Calculated properties

- WNbKO6 (Ima2): DFT-r2SCAN unit cell volume (36 atoms) 568.8 Å³, volume per atom 15.80 Å³